When Hf2ZrFe (Cmc21) is calculated with SG4 (remark: doubtful: it includes the strain energy of another functional's geometry), the enthalpy of mixing ΔH_mix from the Cmcm end members Zr3Fe and Hf3Fe is 5.085 meV per atom.